As2BaCoNi (I-4m2, No. 119) by DFT-PBE -> volume of the unit cell 202.2 Å³, number of formula units Z 2
IrSbTe (P213, No. 198) by PET-MAD-S 1.6 (machine-learned potential) -> volume of the unit cell 270.2 Å³, number of formula units Z 4